First-principles data

With r2SCAN+rVV10, we obtain for CsK2CaBr5 in Immm an energy above hull of 38 meV/atom, a cohesive energy of 3.46 eV/atom and a density of 3.20 g/cm³. As measured, TeO3 (R-3c) has a formation enthalpy of -83.6 kcal/mol. As measured, TeO3 (α) has a density of 5.07 g/cm³. Calculations on orthorhombic TeO<sub>3</sub> in Pna2<sub>1</sub> with DFT-r2SCAN yield an energy above hull of 61 meV/atom, a cohesive energy of 3.57 eV/atom, a density of 6.05 g/cm³ and a formation energy with spin-orbit coupling of -0.853 eV/atom. With r2SCAN+U, we obtain for rhombohedral lanthanum zinc manganese oxide La<sub>2</sub>ZnMnO<sub>6</sub> in R-3 an energy above hull of 0.0 meV/atom and a density of 6.95 g/cm³. Experimentally, Mo2ZrO8 (monoclinic, C2/c) has a density of 4.771 g/cm³ (powder, X-ray density, X-ray diffraction). With DFT-r2SCAN, we obtain for LT-Mo<sub>2</sub>ZrO<sub>8</sub> an energy above hull of 8 meV/atom, a cohesive energy of 6.13 eV/atom and a density of 3.42 g/cm³. Calculations on C17H18N2OS in P-1 with r2SCAN+rVV10 yield an energy above hull of 147 meV/atom, a cohesive energy of 4.94 eV/atom and a density of 1.32 g/cm³. Calculations on monoclinic cesium lanthanum yttrium sulfide Cs<sub>3</sub>LaY<sub>2</sub>S<sub>6</sub> in C2/m with r2SCAN+rVV10 yield an energy above hull of 8 meV/atom, a cohesive energy of 4.99 eV/atom and a density of 4.21 g/cm³. With r2SCAN+U, we obtain for rhombohedral CeAlB<sub>2</sub>O<sub>6</sub> in R-3 an energy above hull of 7 meV/atom and a density of 4.54 g/cm³. Calculations on C5H11KO8S in P21 with r2SCAN+rVV10 yield an energy above hull of 177 meV/atom, a cohesive energy of 4.32 eV/atom and a density of 2.02 g/cm³.